Compound; Space group; Method; Result
lithium orthotitanate (Li4TiO4); Cmcm, No. 63; r²SCAN; K_0 86 GPa
HfZr2Rh; Cmcm, No. 63; r²SCAN; "Fermi-level DOS projected onto Hf 5d orbitals (per eV per Hf atom) 0.99; Fermi-level DOS projected onto Zr 4d orbitals (per eV per Zr atom) 1.01; Fermi-level DOS projected onto Rh 4d orbitals (per eV per Rh atom) 0.33"